First-principles data

1. Au<sub>6</sub>InPd<sub>12</sub> (R-3): r2SCAN In 5p electron count per atom (filled states) 1.9, centre of gravity of the occupied In 5p states with respect to the Fermi energy -3.56 eV
2. AgBr<sub>6</sub>V<sub>2</sub> (P-31m): r2SCAN+U+rVV10 Ag 4d electron count per atom (filled states) 9.9, centre of gravity of the occupied Ag 4d states with respect to the Fermi energy -2.91 eV, V 3d electron count per atom (filled states) 3.6, centre of gravity of the occupied V 3d states with respect to the Fermi energy -1.70 eV, Br 4p electron count per atom (filled states) 5.4, centre of gravity of the occupied Br 4p states with respect to the Fermi energy -3.18 eV